DFT results

At the r2SCAN level, the P_Se–Se_P double antisite in Ca2P2Se6 (space group P2_1/c, no. 14) (charge: 0) shows an E_f (close antisite pair) of 3.60 eV.

According to r²SCAN+rVV10, Ga and Ge on each other's sites in GaGeTe (space group R-3m) (charge: 0) has an E_f (close antisite pair) of 0.73 eV.

At the r2SCAN level, Mg and Ta on each other's sites in MgTa2O6 (space group P42/mnm) (charge: 0) shows an E_f (close antisite pair) of 0.83 eV.